Simulation summary

Ca$_3$Ga$_2$Ge$_2$ [C2/m] / r²SCAN / D(E$_F$) 0.29 per eV per atom
Sc2TiNi2 [P4/mbm] / r²SCAN / magnitude of the Ti quadrupole coupling constant 19.1 MHz / highest nuclear quadrupole resonance frequency of titanium 4.10 MHz / nickel electric field gradient (V$_{zz}$) 6.54 ×10²¹ V/m² / EFG asymmetry parameter η at the Ni site 0.42 / magnitude of the Ni quadrupole coupling constant 25.6 MHz / highest nuclear quadrupole resonance frequency of nickel 13.2 MHz
LaP$_5$O$_{14}$ [P2$_1$/c], at T = 300 K / r²SCAN / volumetric heat capacity at constant volume 1.94 MJ/(m³ K)
Rb$_2$MgZn$_2$Si$_2$H$_{10}$ [P$\bar{1}$] / HSE06 / calculated smallest direct band-gap energy E$_g$,dir 3.13 eV
BaMg$_5$Si$_3$ [Cmcm], n-type conduction / r2SCAN + spin-orbit coupling (remark: The undoped crystal's own electrons and holes change the coefficient by 10 μV/K or more up to 10¹⁹ per cm³ at 300 K, up to 10²⁰ at 600 K and up to 10²⁰ at 900 K, and the second set's often at heavier doping and lower temperature too. Those values, of which some even have their sign reversed, hang on the overlap, and on giving electrons and holes the same relaxation time. r2SCAN can close a real gap. HSE06 gives these bands a gap of 0.07 eV) / Seebeck coefficient S at T = 300 K and doping concentration 1e+18 cm⁻³ 4 μV/K / Seebeck coefficient S at T = 300 K and doping concentration 1e+19 cm⁻³ -32 μV/K / Seebeck coefficient S at T = 300 K and doping concentration 1e+20 cm⁻³ -104 μV/K / Seebeck coefficient S at T = 300 K and doping concentration 1e+21 cm⁻³ -25 μV/K
Mg$_3$Ga$_2$S$_6$ [R3] / r²SCAN / maximum longitudinal piezoelectric modulus e 0.23 C/m2 / highest longitudinal piezoelectric charge constant d 5.5 pC/N / highest piezoelectric d constant for shear deformation 10.2 pC/N / absolute value of the hydrostatic piezoelectric charge coefficient 1.5 pC/N / highest longitudinal piezoelectric coefficient g 80.8 mV m/N / largest squared electromechanical coupling coefficient for thickness vibration 1.1 %
CuAg$_9$Au$_2$ [P$\bar{1}$] / r²SCAN / D(E$_F$) 0.26 per eV per atom
PtCu$_3$ [C2/m], neutral Cu vacancy (VCu) (site 3 of 3), supercell of 32 atoms, under copper-rich conditions / PBEsol / defect formation enthalpy ΔH$_f$ 1.5 eV
Au5Ge2Bi2 [C2/m] / r²SCAN / density of states at the Fermi level with spin-orbit coupling 0.34 per eV per atom
ZrAsS [Immm] / r²SCAN / CIE 1976 lightness 74 / CIELAB a* -1 / CIE b* 4 / CIELAB chroma C* 4
Ta$_3$Ru [Pm$\bar{3}$n] / LDA / cell volume per atom 16 Å3/atom
Sr$_2$Ni$_2$Si [R$\bar{3}$m] / r2SCAN+rVV10 / Bader partial charge averaged over Ni sites -0.73 e / Bader partial charge averaged over Si sites -0.22 e